DFT results

| crystal | symmetry | case | theory | remark | result |
|---|---|---|---|---|---|
| tetragonal AuY2LiO2Te2 | P-4m2, No. 115 | keeping the LiLa2AuO2Te2 lattice | hybrid DFT (HSE06) | - | calculated band gap 1.69 eV |
| monoclinic Cd4MgSeTe4 | Cm, No. 8 | neutral Mg self-interstitial, 30 atoms/cell | M06-HF | - | calculated gap between filled and empty levels 4.552 eV |
| monoclinic Cu4Pt3Co | C2/m, No. 12 | - | SevenNet-l3i5 (machine-learned potential) | - | bulk modulus 202 GPa |
| cubic Bi3La3O11 | Pn-3, No. 201 | - | DFT (r2SCAN) | - | calculated band gap 0.00 eV |
| Sc2InTe | P63/mmc | - | DFT (r2SCAN) | - | shear modulus 31 GPa; Young's modulus 80 GPa |
| tetragonal Nb3Si2 | P4/mbm, No. 127 | - | DFT (LDA) | doubtful: the average over energy may be far from the value at the Fermi level itself, and can even change the other way | density of states within about 0.2 eV of the Fermi level 0.701 states/eV per atom |
| orthorhombic Pt4Ca3Si4 | Immm, No. 71 | - | DFT (r2SCAN) | - | elastic constant (C11) 192 GPa; elastic constant (C12) 59.2 GPa; elastic constant (C13) 116 GPa; elastic constant (C22) 127 GPa; elastic constant (C23) 86.3 GPa; elastic constant (C33) 211 GPa |
| stannite-type GaZn2CuS4 | - | Al-for-Zn substitution | hybrid DFT (HSE06) | - | transition level above valence band (+1/0) 2.60 eV; transition level below conduction band (+1/0) 0.03 eV |
| monoclinic Y4N2Se2S | C2/m, No. 12 | - | DFT (r2SCAN) | - | electron Frohlich coupling 1.72; electron polaron binding 77 meV; electron polaron mass 1.2 m_e; hole Frohlich coupling 1.72; hole polaron binding 78 meV; hole polaron mass 1.3 m_e |
| orthorhombic ZnEr2S4 | Pnma, No. 62 | - | DFT (r2SCAN) | - | nearest neighbours (Zn–S) 2.28 Å; nearest neighbours (Er–S) 2.69 Å |
| tetragonal ZnCd2Hg2Te5 | I-4m2, No. 119 | Cd-site vacancy, in the growth regime where the defect forms most readily | r²SCAN+rVV10 with HSE06 band edges | further charges may be stable | formation energy with Fermi level in mid gap 0.93 eV |
| rhombohedral Dy3SmLi4S8 | R-3m, No. 166 | - | DFT (r2SCAN) | - | energy above hull 2 meV/atom; density 4.64 g/cm³ |